DFT results

Within PET-OMat-S (machine-learned potential), CsNaTeSe (P3m1, trigonal) is found to have a unit-cell volume of 166.7 Å³ and a number of formula units Z of 1.

the magnesium cadmium tin oxide MgCdSn$_2$O$_6$ (R3, rhombohedral) was studied in DFT-PBEsol, where its unit-cell volume (hexagonal axes) equals 356.6 Å³ and its number of formula units Z equals 3.

Within DFT-PBEsol, the Hf-Cu compound Hf$_4$Cu$_3$ (I4/mmm, tetragonal) is found to have a unit cell volume of 238.6 Å³ and a number of atoms in the cell of 14.

the Zr-In-Ga-Sn compound Zr$_5$In$_7$Ga$_5$Sn$_3$ (I4/m, tetragonal) was studied in DFT-r2SCAN, where its conventional cell volume equals 1666 Å³ and its number of atoms in the cell equals 80.

the indium rhodium oxide InRh$_3$O$_6$ (Cmmm, orthorhombic) was studied in DFT-r2SCAN, where its unit cell volume equals 225.6 Å³ and its number of formula units Z equals 2.

Within BLYP, the scandium bismuth telluride Sc$_5$BiTe$_4$ (Immm, orthorhombic) is found to have a unit cell volume (20 atoms) of 552.1 Å³.

Within PET-OMAD-S (machine-learned potential), the Ta-Pd-Al compound TaPd$_2$Al (P6$_3$/mmc, hexagonal) is found to have a unit-cell volume of 126.0 Å³ and a number of formula units Z of 2.

Hf2ZrNi (P4/mmm) was studied in rSCAN, where its volume of the conventional unit cell (4 atoms) equals 75.53 Å³ and its volume per atom equals 18.88 Å³.

CsNaReS4 (P21/m) was studied in r2SCAN+rVV10, where its unit cell volume equals 388.8 Å³, its number of atoms in the cell equals 14 and its volume per atom equals 27.77 Å³.

cubic perovskite barium metatitanate was studied in optB86b-vdW, where its unit cell volume (Z = 1) equals 64.40 Å³ and its volume per atom equals 12.88 Å³.

Within SevenNet-0 (machine-learned potential), Cd$_3$Se$_2$Te (Imm2, orthorhombic) is found to have a unit cell volume of 383.6 Å³ and a number of formula units Z of 2.

the titanium zinc oxide Ti$_2$Zn$_4$O (P$\bar{3}$m1, trigonal) was studied in DFT-r2SCAN, where its cell volume V equals 93.87 Å³, its number of atoms in the cell equals 7 and its volume per atom equals 13.41 Å³.

Within SevenNet-l3i5 (machine-learned potential), Pb$_2$ZrTiO$_6$ (lead zirconate titanate 50/50) (P4mm, tetragonal) is found to have a volume of the conventional unit cell of 143.8 Å³ and a number of atoms in the cell of 10.

LiSbTe$_2$ (R$\bar{3}$m, rhombohedral) was studied in DFT-r2SCAN, where its conventional cell volume (hexagonal axes) equals 344.0 Å³ and its number of atoms in the cell equals 12.

the yttrium zirconium scandium phosphide Y$_2$ZrScP$_2$ (Immm, orthorhombic) was studied in PET-OMAD-S (machine-learned potential), where its volume of the conventional unit cell equals 241.1 Å³ and its number of formula units Z equals 2.

Within DFT-PBEsol, HfZrMn$_2$Fe$_2$P$_4$ (C222, orthorhombic) is found to have a cell volume of 252.2 Å³ and a number of atoms in the cell of 20.

GaB$_3$N$_2$P$_2$ (Imm2, orthorhombic) was studied in GFN1-xTB (tight binding), where its unit-cell volume equals 224.3 Å³ and its number of atoms in the cell equals 16.

Nb$_2$Ni$_2$SiGe (Imma, orthorhombic) was studied in DFT-HSE06, where its unit cell volume equals 329.9 Å³ and its number of formula units Z equals 4.

Within PET-MAD-S 1.6 (machine-learned potential), cubic Laves phase TaBe$_2$ is found to have a conventional cell volume (24 atoms) of 273.7 Å³.

the La-Pt-Ga compound LaPtGa$_5$ (P4/mmm, tetragonal) was studied in DFT-r2SCAN, where its cell volume V equals 138.3 Å³, its number of formula units Z equals 1 and its volume per atom equals 19.76 Å³.

Within GFN1-xTB (tight binding), B1 lead monoselenide is found to have a unit cell volume (Z = 4) of 207.8 Å³.

Within MACE-MPA-0 (machine-learned potential), ZrCo2 (Fd-3m) is found to have a conventional cell volume (Z = 8) of 333.3 Å³.

CsCl-type MnHg was studied in SevenNet-0 (machine-learned potential), where its unit cell volume equals 37.07 Å³ and its number of formula units Z equals 1.

the scandium indium zirconium nitride ScInZr$_2$N$_4$ (Cmmm, orthorhombic) was studied in PET-OMat-S (machine-learned potential), where its unit cell volume equals 195.5 Å³, its number of formula units Z equals 2 and its volume per atom equals 12.22 Å³.